Computed values

- CsHgVCl6 [C2]: r2SCAN+U+rVV10 shifted to the HSE06 gap refractive index at 589 nm at 18° to the c axis 1.75, refractive index n at 19° from [100] (λ = 589 nm) 1.81, real part of the refractive index for E ∥ b at 589 nm 1.82
- Cs₄Ru₂OCl₁₀ [Pbca, orthorhombic]: r2SCAN+rVV10 shifted to the HSE06 gap refractive index along the a axis at 589 nm 3.07, real part of the refractive index for E ∥ b at 589 nm 3.47, refractive index n in the crystallographic c direction at λ = 589 nm 1.89
- SrSbO₂Cl [Cmcm, orthorhombic]: r2SCAN shifted to the HSE06 gap refractive index along the a axis at 589 nm 2.02, real part of the refractive index for E ∥ b at 589 nm 1.95, refractive index n in the crystallographic c direction at λ = 589 nm 2.06
- CsCaGaS₃ [Cmcm, orthorhombic]: r2SCAN+rVV10 shifted to the HSE06 gap refractive index along the a axis at 589 nm 2.14, real part of the refractive index for E ∥ b at 589 nm 2.09, refractive index n in the crystallographic c direction at λ = 589 nm 2.15
- C₂H₉ClFeN₃O₃S [P1̄, triclinic]: r2SCAN+rVV10 shifted to the HSE06 gap refractive index n at 35° from [100] (λ = 589 nm) 1.79, refractive index at 589 nm at 19° to the c axis 2.42, n (λ = 589 nm, E at 14° to b) 2.51
- SbPoCl [P6₃mc, hexagonal]: r2SCAN+rVV10 shifted to the HSE06 gap ordinary-ray index of refraction at a wavelength of 589 nm 4.85, refractive index n in the crystallographic c direction at λ = 589 nm 3.71
- MgGa2TiO6 [R3]: r2SCAN shifted to the HSE06 gap ordinary-ray index of refraction at a wavelength of 589 nm 2.07, refractive index n in the crystallographic c direction at λ = 589 nm 2.01
- Li3Ce2NpSe6 [C2/m]: r2SCAN shifted to the HSE06 gap refractive index n for 589 nm light polarised normal to (001) 2.44, refractive index n at 30° from [100] (λ = 589 nm) 2.70, n (λ = 589 nm, E at 30° to b) 2.78
- KTl2PrI6 [R3]: r2SCAN+rVV10 shifted to the HSE06 gap ordinary-ray index of refraction at a wavelength of 589 nm 2.16, refractive index n in the crystallographic c direction at λ = 589 nm 2.11
- RuOBrCl [Imm2, orthorhombic]: r2SCAN+rVV10 shifted to the HSE06 gap refractive index along the a axis at 589 nm 2.81, real part of the refractive index for E ∥ b at 589 nm 15, refractive index n in the crystallographic c direction at λ = 589 nm 2.63
- YVO₃ [P6₃cm, hexagonal]: r2SCAN+U shifted to the HSE06 gap ordinary-ray index of refraction at a wavelength of 589 nm 2.29, refractive index n in the crystallographic c direction at λ = 589 nm 2.12
- K₂MnZr₂Te₆ [C2/m, monoclinic]: r2SCAN+rVV10 shifted to the HSE06 gap refractive index n at 7° from [100] (λ = 589 nm) 3.62, principal refractive index at 589 nm (axis nearly normal to the ab plane) 3.38, n (λ = 589 nm, E at 6° to b) 3.74
- GeWF6 [R-3]: r2SCAN+U shifted to the HSE06 gap ordinary-ray index of refraction at a wavelength of 589 nm 1.77, refractive index n in the crystallographic c direction at λ = 589 nm 1.80
- K₂HgBr₂F₂ [I4/mmm, tetragonal]: r2SCAN+rVV10 shifted to the HSE06 gap ordinary-ray index of refraction at a wavelength of 589 nm 1.72, refractive index n in the crystallographic c direction at λ = 589 nm 1.91
- VMoF₆ [R3̄, rhombohedral]: r2SCAN+U shifted to the HSE06 gap ordinary-ray index of refraction at a wavelength of 589 nm 1.68, refractive index n in the crystallographic c direction at λ = 589 nm 1.69
- Rb₃Y₂ScO₆ [C2/m, monoclinic]: r2SCAN shifted to the HSE06 gap refractive index n for 589 nm light polarised normal to (001) 1.83, refractive index along the a axis at 589 nm 1.89, real part of the refractive index for E ∥ b at 589 nm 1.89